Simulation summary

Ni2RhCu in I4/mmm
functional: r2SCAN
energy above the convex hull: 39 meV per atom
cohesive energy of the solid: 4.62 eV/atom
DOS at EF: 0.96 per eV per atom
unrenormalised electronic heat capacity coefficient: 9.08 mJ/(mol K²)
mass per unit volume: 10.08 g/cc

Y2CoGa in P4/mmm
functional: r2SCAN
energy above the convex hull: 44 meV per atom
cohesive energy of the solid: 4.37 eV/atom
DOS at EF: 0.42 per eV per atom
unrenormalised electronic heat capacity coefficient: 3.96 mJ/(mol K²)
mass per unit volume: 5.96 g/cc

Pa2CmO6 in P-3m1
functional: r2SCAN
energy above the convex hull: 6 meV per atom
cohesive energy of the solid: 7.60 eV/atom
DOS at EF: 0.32 per eV per atom
unrenormalised electronic heat capacity coefficient: 0.90 ×10⁻⁴ k_B/K per atom
mass per unit volume: 10.85 g/cc
net magnetisation: 1 μB per formula unit

Ni3PtGa2 in Cmmm
functional: r2SCAN
energy above the convex hull: 60 meV per atom
cohesive energy of the solid: 4.58 eV/atom
DOS at EF: 0.44 per eV per atom
unrenormalised electronic heat capacity coefficient: 6.30 mJ/(mol K²)
mass per unit volume: 11.46 g/cc
spin-orbit-corrected formation energy per atom: -0.356 eV/atom

MgAg6Zn6 in Immm
functional: r2SCAN
energy above the convex hull: 8 meV per atom
cohesive energy of the solid: 2.21 eV/atom
DOS at EF: 0.27 per eV per atom
unrenormalised electronic heat capacity coefficient: 8.3 mJ/(mol K²)
mass per unit volume: 8.41 g/cc

MoPd3 in R-3m
functional: r2SCAN
energy above the convex hull: 54 meV per atom
cohesive energy of the solid: 4.51 eV/atom
DOS at EF: 1.17 per eV per atom
unrenormalised electronic heat capacity coefficient: 11.08 mJ/(mol K²)
mass per unit volume: 11.51 g/cc

SrCa2Zn2Si2 in R-3m
functional: r2SCAN+rVV10
energy above the convex hull: 61 meV per atom
cohesive energy of the solid: 3.21 eV/atom
DOS at EF: 0.29 per eV per atom
unrenormalised electronic heat capacity coefficient: 4.76 mJ/(mol K²)
mass per unit volume: 3.23 g/cc

BaCuZn2 in Cmcm
functional: r2SCAN
energy above the convex hull: 0.0 meV per atom
cohesive energy of the solid: 2.41 eV/atom
DOS at EF: 0.42 per eV per atom
unrenormalised electronic heat capacity coefficient: 3.96 mJ/(mol K²)
mass per unit volume: 6.07 g/cc

CuZnIn2 in Amm2
functional: r2SCAN
energy above the convex hull: 99 meV per atom
cohesive energy of the solid: 2.51 eV/atom
DOS at EF: 0.29 per eV per atom
unrenormalised electronic heat capacity coefficient: 2.68 mJ/(mol K²)
mass per unit volume: 7.89 g/cc

Hf4Ni3P8 in P-4m2
functional: r2SCAN
energy above the convex hull: 34 meV per atom
cohesive energy of the solid: 5.40 eV/atom
DOS at EF: 0.28 per eV per atom
unrenormalised electronic heat capacity coefficient: 9.9 mJ/(mol K²)
mass per unit volume: 8.53 g/cc
spin-orbit-corrected formation energy per atom: -0.959 eV/atom

YV6Sn2Ge4 in P6/mmm
functional: r2SCAN
energy above the convex hull: 69 meV per atom
cohesive energy of the solid: 4.56 eV/atom
DOS at EF: 0.26 per eV per atom
unrenormalised electronic heat capacity coefficient: 8.1 mJ/(mol K²)
mass per unit volume: 7.22 g/cc
spin-orbit-corrected formation energy per atom: -0.394 eV/atom

KCr4O8 in I4/m
functional: r2SCAN
energy above the convex hull: 0.0 meV per atom
cohesive energy of the solid: 5.16 eV/atom
DOS at EF: 0.24 per eV per atom
unrenormalised electronic heat capacity coefficient: 7.4 mJ/(mol K²)
mass per unit volume: 4.47 g/cc

Y2IrPdC in P4/mmm
functional: r2SCAN
energy above the convex hull: 13 meV per atom
cohesive energy of the solid: 6.17 eV/atom
DOS at EF: 0.37 per eV per atom
unrenormalised electronic heat capacity coefficient: 4.40 mJ/(mol K²)
mass per unit volume: 8.59 g/cc
spin-orbit-corrected formation energy per atom: -0.752 eV/atom

Ca2NiAu3Al4 in P-4m2
functional: r2SCAN
energy above the convex hull: 94 meV per atom
cohesive energy of the solid: 3.97 eV/atom
DOS at EF: 0.46 per eV per atom
unrenormalised electronic heat capacity coefficient: 10.8 mJ/(mol K²)
mass per unit volume: 7.23 g/cc
spin-orbit-corrected formation energy per atom: -0.647 eV/atom

Fe2NiB in I-4
functional: r2SCAN
energy above the convex hull: 61 meV per atom
cohesive energy of the solid: 5.20 eV/atom
DOS at EF: 0.60 per eV per atom
unrenormalised electronic heat capacity coefficient: 5.60 mJ/(mol K²)
mass per unit volume: 7.79 g/cc

TaIrGa in P-62m
functional: r2SCAN
energy above the convex hull: 0.0 meV per atom
cohesive energy of the solid: 6.59 eV/atom
DOS at EF: 0.35 per eV per atom
unrenormalised electronic heat capacity coefficient: 2.46 mJ/(mol K²)
mass per unit volume: 15.91 g/cc
spin-orbit-corrected formation energy per atom: -0.614 eV/atom

CaCoB4 in Pbam
functional: r2SCAN
energy above the convex hull: 53 meV per atom
cohesive energy of the solid: 5.63 eV/atom
DOS at EF: 0.13 per eV per atom
unrenormalised electronic heat capacity coefficient: 1.86 mJ/(mol K²)
mass per unit volume: 4.23 g/cc

kappa-phase Hf9Mo4S
functional: r2SCAN
energy above the convex hull: 8 meV per atom
cohesive energy of the solid: 6.22 eV/atom
DOS at EF: 0.69 per eV per atom
unrenormalised electronic heat capacity coefficient: 22.8 mJ/(mol K²)
mass per unit volume: 12.15 g/cc
spin-orbit-corrected formation energy per atom: -0.317 eV/atom

Sc4P3S in Cmmm
functional: r2SCAN
energy above the convex hull: 2 meV per atom
cohesive energy of the solid: 5.51 eV/atom
DOS at EF: 0.22 per eV per atom
unrenormalised electronic heat capacity coefficient: 4.16 mJ/(mol K²)
mass per unit volume: 3.42 g/cc

TbBe13 in Fm-3c
functional: r2SCAN
energy above the convex hull: 0.0 meV per atom
DOS at EF: 0.18 per eV per atom
unrenormalised electronic heat capacity coefficient: 5.7 mJ/(mol K²)
mass per unit volume: 3.46 g/cc
experimental value: density = 3.404 g/cm³ (X-ray density)

Mg3Rh2Cu in Cmmm
functional: r2SCAN
energy above the convex hull: 0.0 meV per atom
cohesive energy of the solid: 3.72 eV/atom
DOS at EF: 0.19 per eV per atom
unrenormalised electronic heat capacity coefficient: 2.70 mJ/(mol K²)
mass per unit volume: 6.41 g/cc

Ru3RhAl4 in I4/mmm
functional: r2SCAN
energy above the convex hull: 3 meV per atom
cohesive energy of the solid: 5.69 eV/atom
DOS at EF: 0.54 per eV per atom
unrenormalised electronic heat capacity coefficient: 10.24 mJ/(mol K²)
mass per unit volume: 8.07 g/cc

SrCa3Cu2 in C2/m
functional: r2SCAN
energy above the convex hull: 16 meV per atom
cohesive energy of the solid: 2.70 eV/atom
DOS at EF: 0.74 per eV per atom
unrenormalised electronic heat capacity coefficient: 10.50 mJ/(mol K²)
mass per unit volume: 2.87 g/cc

Sr3La3ScTe8 in R-3m
functional: r2SCAN+rVV10
energy above the convex hull: 57 meV per atom
cohesive energy of the solid: 4.67 eV/atom
DOS at EF: 0.38 per eV per atom
unrenormalised electronic heat capacity coefficient: 13.2 mJ/(mol K²)
mass per unit volume: 5.30 g/cc
spin-orbit-corrected formation energy per atom: -1.809 eV/atom